Calculated properties

With r²SCAN, we obtain for Hf3Mo3Ge2As [P-62m] a mass per unit volume of 11.34 g/cm3, an energy of cohesion of 5.75 eV/atom and a N(E_F) of 0.875 per eV per atom.